Calculated properties

r²SCAN predicts that O<sub>12</sub>Pa<sub>3</sub>PbRb<sub>4</sub> [#229] has an enthalpy of formation of -2.76 eV/atom. r²SCAN gives HfO<sub>4</sub>Sn [#141] an enthalpy of formation of -2.56 eV/atom. r²SCAN predicts that YGa3N4 [Cmc21] has an enthalpy of formation of -0.94 eV/atom. PBEsol+SOC predicts that AgGeRh<sub>2</sub> [#225] has an enthalpy of formation of -0.17 eV/atom.